According to HSE06+SOC, Mg2Sn2As3P [C2] has an intrinsic σ/τ at 900 K of 0.00046 ×10¹⁸ per Ω m s. According to r2SCAN with HSE06 band edges, a Hg monovacancy in HgMg₃S₄ [P4̄3m, #215] (growth conditions giving the lowest defect formation energy) (remark: further charges may be stable) has an energy of formation for net charge +4 with the electron chemical potential at the VBM of 0.98 eV, an energy of formation for net charge +3 with the electron chemical potential at the VBM of 0.95 eV, an energy of formation for net charge +2 with the electron chemical potential at the VBM of 1.14 eV, an energy of formation for net charge 0 with the electron chemical potential at the VBM of 3.25 eV, an energy of formation for net charge -1 with the electron chemical potential at the VBM of 3.88 eV and an energy of formation for net charge -2 with the electron chemical potential at the VBM of 5.75 eV. At the r2SCAN shifted to the HSE06 gap level, SnLi₂TeO₆ [Pnn2, #34] shows a static index of refraction (electronic only) of 1.84, an electronic contribution to the dielectric constant of 3.39, an index of refraction n for 589 nm light of 1.87, a long-wavelength Δn of 0.075, a birefringence value (Δn) at λ = 589 nm of 0.078 and an Abbe number of 42. According to DFT-r2SCAN, Al₃Au₆Cu [P2₁/m, #11] has an ω_p of 5.57 eV, an rms Fermi velocity ⟨v_F²⟩^(1/2) of 9.03 ×10⁵ m/s, a figure of merit ρ_0λ of 15.1 ×10⁻¹⁶ Ω m², a ħω_p,min of 4.80 eV, a maximum plasma frequency of 6.42 eV and a ρλ product along the best axis of 11.4 ×10⁻¹⁶ Ω m².